La3Pt2B2N3 (I4/mmm) by r2SCAN meta-GGA => mean interband ε2 from 800 to 2500 nm 14
Sr₂ZrIrO₆ (P2₁/c), iridium-193 Mössbauer spectra by r2SCAN meta-GGA => isomer shift against Ir metal (Ir) -1.07 mm/s
Ba3Bi2O8 (R-3m) by HSE06 hybrid DFT => electronic permittivity 3.78, refractive index 1.94, birefringence 0.060, reflectance below the gap 0.103, electronic polarisability 27.7 Å³ per formula unit
Bi₃SeBr₇ (P3m1) by r2SCAN+rVV10 => distance to the next valence band 0.09 eV
AgTaWO₆ (R3), at T = 600 K by r2SCAN meta-GGA => frequency below which heat is carried (50%) 107 cm-1, frequency below which heat is carried (90%) 350 cm-1
Ba₃Sr₂In₄ (P3̄m1), (101̄1) surface, thickness t = 18.4 Å by DFT (PBEsol) => density of states within about 0.2 eV of the Fermi level 0.758 states/eV per atom
YSF (yttrium fluorosulfide) (Pnma) by HSE06 hybrid DFT => formation energy -3.2 eV/atom
NaCePuCl₆ (P4₂nm) by r2SCAN+U => site moments (Ce) 1.19 μB, site moments (Pu) 5.34 μB
CsK2UF8 (I4/mmm) by r2SCAN+U => electrons per atom (filled shells, U 5f) 2.3, band centre from the valence band top (filled shells, U 5f) -2.23 eV, electrons per atom (filled shells, F 2p) 5.5, band centre from the valence band top (filled shells, F 2p) -3.29 eV
Sc₂CoGaSe (P4/nmm) by r2SCAN meta-GGA => shear modulus 56.6 GPa, Young's modulus 140 GPa, Poisson ratio 0.24, density 5.47 g/cm³, hydrostatic bulk modulus 87.6 GPa, universal anisotropy index 0.35
Y₃RuAg₂ (P4/mmm) by r2SCAN meta-GGA => shear modulus 35.2 GPa, Young's modulus 92.7 GPa, Poisson ratio 0.32, density 7.24 g/cm³, hydrostatic bulk modulus 83.5 GPa, universal anisotropy index 0.08
Sc6NiGe2 (P-62m) by r2SCAN meta-GGA => absorption of a small sphere in water (400 to 700 nm) 16 μm²/μm³, absorption of a small sphere in water (700 to 1350 nm) 6.8 μm²/μm³
MgMnO₃ (R3̄), double counting: following, bands: pbesol, kelvin: 600 by PBEsol+DMFT at 600 K => magnetic ions' share of the states at the poorer edge of the gap by DMFT, taken as 0 if there is no gap or a wide band sets it 55 %
TaGe₂(101̄1)/SrO(100) by r2SCAN+rVV10 with HSE06 band edges (remark: this method failed a lab check: a barrier's change between two metals on one substrate) => electron barrier 0.676 eV, hole barrier 4.10 eV
SrPtTeO6 (P312), -4.5% biaxial strain in the (0001) plane by vdW-DF3-opt1 => volume 14 Å³/atom
RbKMgSnTe₄ (P422) by revTPSS (remark: doubtful: it includes the strain energy of another functional's geometry) => formation energy -0.8 eV/atom